DFT results

crystal; symmetry; functional; result
CaPt₂Au₄; #139; HISS; DOS within ~0.2 eV of EF 0.279 states/eV per atom
Li₂Rh₂US₆; #12; DFT (r2SCAN); theoretical band gap Eg 0.35 eV